r²SCAN predicts that the orthorhombic Ti3VN4 (201) surface in Cmmm, No. 65 (outermost layer Ti3VN4, subsurface Ti3VN4) has a local moment on the vanadium atoms nearest the surface of 1.36 Bohr magnetons.
r²SCAN gives hexagonal Rh4Co5Ni in P-6m2, No. 187 a density of states within about 0.2 eV of the Fermi energy of 0.952 states/eV per atom, a spin polarisation near the Fermi level of -19.03 % and a maximum local spin moment of 2.090 Bohr magnetons.